Simulation summary

HgInAlSe4 (space group I-4) was studied in r2SCAN+rVV10, where its hole eff. mass (ab plane) equals 0.76 m_0 and its effective hole mass along the crystallographic c axis equals 0.82 m_0.
Within r2SCAN+rVV10, BaAu2SiTe4 (space group No. 23) is found to have a b-axis hole effective mass of 0.21 m_0, an effective hole mass along the crystallographic c axis of 0.35 m_0 and a m_h* along a of 2.0 m_0.
Within r2SCAN+rVV10, Ba4As2Te (space group No. 141) is found to have a hole eff. mass (ab plane) of 1.2 m_0 and an effective hole mass along the crystallographic c axis of 2.3 m_0.
Within r2SCAN+rVV10, Cu2MoTe4 (space group No. 121) is found to have a hole eff. mass (ab plane) of 0.50 m_0 and an effective hole mass along the crystallographic c axis of 1.5 m_0.